Computed values

PBEsol predicts that rock-salt InTe (uniaxial ε_[111] = -3%, ε$_⊥$ = 0) has a wavenumber of the lowest-lying optical phonon at the Brillouin zone centre (negative if imaginary) of 97.80 cm⁻¹.